IrZn2Si (P63/mmc, no. 194) by r²SCAN -> bare plasma frequency ω_pl 5.78 eV, r.m.s. Fermi speed 10.8 ×10⁵ m/s, ρλ 16.6 ×10⁻¹⁶ Ω m², lowest Drude plasma frequency 2.73 eV, maximum plasma energy ħω_p 6.81 eV, resistivity–mean free path product along the best axis 12.1 ×10⁻¹⁶ Ω m²
ScTiN2 (P4/mmm) by r²SCAN -> bare plasma frequency ω_pl 5.81 eV, r.m.s. Fermi speed 6.89 ×10⁵ m/s, ρλ 10.3 ×10⁻¹⁶ Ω m², lowest Drude plasma frequency 5.68 eV, maximum plasma energy ħω_p 6.05 eV, resistivity–mean free path product along the best axis 9.81 ×10⁻¹⁶ Ω m²
HfZrAs2Te2 (Imm2, no. 44) by r²SCAN -> bare plasma frequency ω_pl 1.24 eV, r.m.s. Fermi speed 3.37 ×10⁵ m/s, ρλ 118 ×10⁻¹⁶ Ω m², lowest Drude plasma frequency 1.02 eV, maximum plasma energy ħω_p 1.54 eV, resistivity–mean free path product along the best axis 84.6 ×10⁻¹⁶ Ω m²
Sc2VGaN (P4/mmm) by r²SCAN -> bare plasma frequency ω_pl 2.51 eV, r.m.s. Fermi speed 2.81 ×10⁵ m/s, ρλ 23.5 ×10⁻¹⁶ Ω m², lowest Drude plasma frequency 2.38 eV, maximum plasma energy ħω_p 2.56 eV, resistivity–mean free path product along the best axis 23.4 ×10⁻¹⁶ Ω m²
Hf6PdGa2 (P-62m) by r²SCAN -> bare plasma frequency ω_pl 3.75 eV, r.m.s. Fermi speed 3.88 ×10⁵ m/s, ρλ 15.0 ×10⁻¹⁶ Ω m², lowest Drude plasma frequency 1.77 eV, maximum plasma energy ħω_p 5.99 eV, resistivity–mean free path product along the best axis 6.41 ×10⁻¹⁶ Ω m²
Nd5Sb3 (P63/mcm, no. 193) by r2SCAN+rVV10 -> bare plasma frequency ω_pl 2.78 eV, r.m.s. Fermi speed 3.27 ×10⁵ m/s, ρλ 22.4 ×10⁻¹⁶ Ω m², lowest Drude plasma frequency 2.12 eV, maximum plasma energy ħω_p 3.77 eV, resistivity–mean free path product along the best axis 12.9 ×10⁻¹⁶ Ω m²
CrMnPtZn (F-43m, no. 216) by r²SCAN -> bare plasma frequency ω_pl 5.05 eV, r.m.s. Fermi speed 5.35 ×10⁵ m/s, ρλ 11.4 ×10⁻¹⁶ Ω m², transport spin polarization 55 %
FeNiRh (Imm2) by r²SCAN -> bare plasma frequency ω_pl 5.30 eV, r.m.s. Fermi speed 4.44 ×10⁵ m/s, ρλ 11.5 ×10⁻¹⁶ Ω m², lowest Drude plasma frequency 5.19 eV, maximum plasma energy ħω_p 5.43 eV, resistivity–mean free path product along the best axis 10.2 ×10⁻¹⁶ Ω m²
Mg3In4 (I4/mmm, no. 139) by r²SCAN -> bare plasma frequency ω_pl 7.90 eV, r.m.s. Fermi speed 11.9 ×10⁵ m/s, ρλ 9.71 ×10⁻¹⁶ Ω m², lowest Drude plasma frequency 7.17 eV, maximum plasma energy ħω_p 8.24 eV, resistivity–mean free path product along the best axis 8.96 ×10⁻¹⁶ Ω m²
Ba2AgAu3Sb4 (P-4m2, no. 115) by r2SCAN+rVV10 -> bare plasma frequency ω_pl 3.93 eV, r.m.s. Fermi speed 6.58 ×10⁵ m/s, ρλ 23.1 ×10⁻¹⁶ Ω m², lowest Drude plasma frequency 1.98 eV, maximum plasma energy ħω_p 4.60 eV, resistivity–mean free path product along the best axis 17.2 ×10⁻¹⁶ Ω m²
V2Co12P7 (P-6, no. 174) by r²SCAN -> bare plasma frequency ω_pl 1.28 eV, r.m.s. Fermi speed 1.75 ×10⁵ m/s, ρλ 58.7 ×10⁻¹⁶ Ω m², lowest Drude plasma frequency 1.18 eV, maximum plasma energy ħω_p 1.46 eV, resistivity–mean free path product along the best axis 42.6 ×10⁻¹⁶ Ω m²
SrLa2YS4 (P2/m, no. 10) by r²SCAN -> bare plasma frequency ω_pl 4.25 eV, r.m.s. Fermi speed 6.29 ×10⁵ m/s, ρλ 18.0 ×10⁻¹⁶ Ω m², lowest Drude plasma frequency 4.05 eV, maximum plasma energy ħω_p 4.44 eV, resistivity–mean free path product along the best axis 17.0 ×10⁻¹⁶ Ω m²